r2SCAN meta-GGA run on ThNi2Sn2 (space group P4/nmm), 119Sn Mössbauer effect finished: ⟨δ⟩ relative to CaSnO3 or SnO2 = 1.61 mm/s
r2SCAN+rVV10 run on C12H6N4O2S (space group P-1) finished: mean atomic volume = 10 Å3/atom